Compound, Space group, Case, Method, Surface energy per unit area [J m-2]
tetragonal Sn4CdSe5, I4/m, "(100) surface plane, slab thickness = 18.6 Å", DFT (PBEsol), 0.4